Simulation summary

1. rhombohedral cesium germanium triiodide: DFT-LDA volume of the unit cell (hexagonal axes) 584.8 Å³, number of formula units Z 3